{"compound": "Hf (0001)/Ni2Si (101) interface", "method": "r2SCAN+rVV10", "remark": "this method failed its lab check", "W_sep [J m⁻²]": 4.48, "Wad (capped at 2γ_metal) [J m⁻²]": 4.33, "Young contact angle θY [deg]": 0}
{"compound": "AlCuW", "space_group": "Fmmm", "method": "DFT (PBEsol)", "volume per atom [Å³ per atom]": 14.1}
{"compound": "BiLiCs2Cl6", "space_group": "Fm-3m", "method": "DFT (PBEsol)", "formation enthalpy [eV atom⁻¹]": -1.66}
{"compound": "TaSe3", "space_group": "P21/m", "system": "holes", "method": "HSE06 + SOC", "thermoelectric power (TEP) at room temperature with doping of 1e+18 per cubic centimetre [μV K⁻¹]": 40, "thermoelectric power (TEP) at room temperature with doping of 1e+19 per cubic centimetre [μV K⁻¹]": 51, "thermoelectric power (TEP) at room temperature with doping of 1e+20 per cubic centimetre [μV K⁻¹]": 111, "thermoelectric power (TEP) at room temperature with doping of 1e+21 per cubic centimetre [μV K⁻¹]": 38}
{"compound": "Zn3La4Si", "space_group": "P4/mmm", "method": "DFT (r2SCAN)", "principal EFG component Vzz at the Si site [×10²¹ V/m²]": 1.90, "asymmetry parameter η of the Si EFG tensor": 0.00}
{"compound": "SrSiN2", "space_group": "P21/c", "system": "point defect Al_Si, in the growth that favours it most", "method": "r2SCAN with HSE06 band edges", "remark": "further charges may be stable", "defect formation energy with EF halfway between the VBM and CBM [eV]": 0.06}
{"compound": "IrHfAg2O5", "space_group": "C2/m", "method": "DFT (r2SCAN)", "volume per atom [Å³ per atom]": 13.0}
{"compound": "ThReB4", "space_group": "Cmmm", "method": "DFT (r2SCAN)", "worst-axis resistivity scaling figure of merit ρ0 × λ [×10⁻¹⁶ Ω m²]": 36.7}
{"compound": "Cd2Zr", "space_group": "I41/amd", "system": "-2.25% biaxial strain in the (001) plane, other dimensions held", "method": "DFT (PBEsol)", "near-Fermi-level density of states (DOS, window half-width ≈ 0.4 eV) [states/eV per atom]": 0.839, "ΔE vs. the undeformed cell [meV/atom]": 14.10, "average in-plane normal stress (+ tensile, − compressive) [GPa]": -5.106}
{"compound": "Pt2RhFe3", "space_group": "P4/mmm", "method": "DFT (r2SCAN)", "Drude plasma frequency [eV]": 3.57, "vF,rms [×10⁵ m/s]": 3.44, "λ × ρ0 [×10⁻¹⁶ Ω m²]": 14.3, "smallest principal plasma frequency [eV]": 3.02, "maximum Drude plasma frequency [eV]": 4.46, "product of resistivity and electron mean free path along the most favourable axis [×10⁻¹⁶ Ω m²]": 9.83}
{"compound": "Cu5Pd4", "space_group": "I4/mmm", "method": "DFT (r2SCAN)", "volume per atom [Å³ per atom]": 13.1}
{"compound": "Ir3FeY2", "space_group": "R-3m", "method": "DFT (r2SCAN)", "mean Bader basin volume V_Bader of Y [Å³]": 14.0, "mean Bader basin volume V_Bader of Fe [Å³]": 12.2, "mean Bader basin volume V_Bader of Ir [Å³]": 21.6}
{"compound": "(001)-oriented Sr9HO8 surface", "space_group": "I4/mmm", "method": "r2SCAN+rVV10", "work function φ [eV]": 2.88}
{"compound": "SnGa4Mg5", "space_group": "P4/mmm", "method": "DFT (r2SCAN)", "bare Drude plasma energy [eV]": 9.47, "smallest principal Drude plasma energy ħω_p [eV]": 7.90, "lowest plasmon energy [eV]": 13.09, "negative of the ratio of the real to the imaginary part of the permittivity at 633 nm": 1.2, "absorptance averaged over the solar spectrum in the opaque limit [%]": 16, "luminous transmittance of a 10 nm thick film [%]": 21}
{"compound": "Hg3K2Ge2Se8", "space_group": "Aea2", "method": "r2SCAN+rVV10 shifted to the HSE06 gap", "calculated blueshift of the absorption onset from the bandgap [eV]": 0.84, "direct absorption onset at α = 10 μm⁻¹ [eV]": 2.90, "direct absorption coefficient at 589 nm [per μm]": 0.00, "theoretical maximum power conversion efficiency of a 0.5 μm thick solar cell from direct absorption [%]": 8.4}
{"compound": "AlAuCsF6", "space_group": "C2", "method": "DFT (PBEsol)", "lowest zone-center optical phonon frequency (negative if imaginary) [1/cm]": -25.81}
{"compound": "yttrium chromate(VI) (Y2Cr3O12)", "space_group": "Fddd", "method": "DFT (r2SCAN)", "highest polar LO phonon frequency [1/cm]": 1041}
{"compound": "kagome Sn2Fe3", "system": "at 300 K", "method": "DFT (r2SCAN)", "100 × F_cubic/F_harmonic at classical thermal displacements": 18, "percentage contribution of four-phonon processes to the scattering of heat-carrying phonons": 7, "coherences' conductivity κC as a percentage of total lattice thermal conductivity": 15}
{"compound": "Bi2ZnRb2Cs2", "space_group": "R-3m", "method": "r2SCAN+rVV10", "minimum Zn–Bi interatomic distance [Å]": 2.54, "minimum Rb–Zn interatomic distance [Å]": 3.85, "minimum Cs–Bi interatomic distance [Å]": 3.88}
{"compound": "ZrTiPd2Cu2In2", "space_group": "P-4m2", "method": "DFT (r2SCAN)", "volume per atom [Å³ per atom]": 16.4}
{"compound": "La4AsP3", "space_group": "Cmmm", "method": "r2SCAN+rVV10", "dip position in the reflection spectrum [nm]": 480, "dip reflectance [%]": 29}
{"compound": "SnAuHo", "space_group": "F-43m", "method": "DFT (r2SCAN)", "1D u_rms(Ho) at 0 K [Å]": 0.033, "1D u_rms(Au) at 0 K [Å]": 0.033, "1D u_rms(Sn) at 0 K [Å]": 0.035}
{"compound": "Al3P2As", "space_group": "Cmc21", "system": "point defect Pb_Al (site 2 of 3), 1 in 36", "method": "vdW-DF3-opt1", "calculated largest Eg near the Fermi energy [eV]": 1.056, "calculated occupied-unoccupied gap [eV]": 0.000}
{"compound": "Sn8Eu3Ca", "space_group": "P-3m1", "method": "DFT (r2SCAN)", "near-Fermi-level density of states (DOS, window half-width ≈ 0.4 eV) [states/eV per atom]": 0.531, "spin polarisation near the Fermi level [%]": 82.45, "highest Γ-point phonon frequency of the simulation cell [1/cm]": 164.8, "maximum spin magnetic moment on a single atom [μ_B]": 6.967, "mixing enthalpy with respect to P-3m1 CaSn2 and P-3m1 EuSn2 [meV/atom]": 0.414}
{"compound": "Cu2PbO2", "space_group": "C2/c", "method": "rVV10", "formation enthalpy [eV atom⁻¹]": -0.82}
{"compound": "La6As5Te", "space_group": "C2/m", "method": "r2SCAN+rVV10", "DOS at the Fermi level (SOC included) [per eV per atom]": 0.21}
{"compound": "TlNbOBr4", "space_group": "C2", "system": "holes", "method": "HSE06 + SOC", "thermoelectric power (TEP) at 600 K with doping of 1e+18 per cubic centimetre [μV K⁻¹]": 564, "thermoelectric power (TEP) at 600 K with doping of 1e+19 per cubic centimetre [μV K⁻¹]": 368, "thermoelectric power (TEP) at 600 K with doping of 1e+20 per cubic centimetre [μV K⁻¹]": 187, "thermoelectric power (TEP) at 600 K with doping of 1e+21 per cubic centimetre [μV K⁻¹]": 74}
{"compound": "TaLuS4", "space_group": "P2/c", "method": "DFT (PBEsol)", "transverse acoustic velocity vT in polycrystalline form [km/s]": 2.147, "θD from elastic constants [K]": 262.4}
{"compound": "SbAsTe3", "space_group": "C2/m", "method": "r2SCAN+rVV10", "calculated Eg [eV]": 0.23}
{"compound": "Ba2CuNiMn2N3", "space_group": "Immm", "method": "DFT (r2SCAN)", "remark": "the magnetic order is undecided", "largest site-resolved magnetic moment [μ_B]": 3.43, "μ_0M_s [T]": 0.00, "absolute value of the spin polarization at EF [%]": 0.00, "FM stabilisation energy against the most favourable competing order [meV per magnetic atom]": -748}
{"compound": "FeIrPt6", "space_group": "I4/mmm", "method": "DFT-LDA", "near-Fermi-level density of states (DOS, window half-width ≈ 0.2 eV) [states/eV per atom]": 0.940, "spin polarisation near the Fermi level [%]": 8.28, "maximum spin magnetic moment on a single atom [μ_B]": 2.924}
{"compound": "Ni2ScCaP2", "space_group": "P-3m1", "method": "DFT (r2SCAN)", "Ca 3d partial density of states at the Fermi level per eV per Ca atom": 0.090, "Sc 3d partial density of states at the Fermi level per eV per Sc atom": 0.26, "Ni 3d partial density of states at the Fermi level per eV per Ni atom": 0.38, "P 3p partial density of states at the Fermi level per eV per P atom": 0.21}